Calculated properties

Q: What does r²SCAN give for Zr2Ti3Nb2 in C2/m?
A: The states at the Fermi level is 1.19 per eV per atom.

Task: estimate the r²SCAN result for CrMnSb2 in P-3m1.
Answer: states at the Fermi level 0.36 per eV per atom

Q: What does r²SCAN give for tetragonal Nb5Ge3?
A: The states at the Fermi level is 0.45 per eV per atom.

Task: estimate the r²SCAN result for Au7 Cu5 in C2/m.
Answer: states at the Fermi level 0.27 per eV per atom

Task: estimate the r²SCAN result for Au3 Ba2 In4 Rh1 in P-4m2.
Answer: states at the Fermi level 0.54 per eV per atom

Task: estimate the r²SCAN+rVV10 result for SrPdBi2 in P4/nmm.
Answer: states at the Fermi level 0.52 per eV per atom

Task: estimate the r²SCAN result for Ga4Al in P4/mmm.
Answer: states at the Fermi level 0.38 per eV per atom

Q: What does r²SCAN give for Al1 Pd2 Sc1 Sr1 in I-4m2?
A: The states at the Fermi level is 0.64 per eV per atom.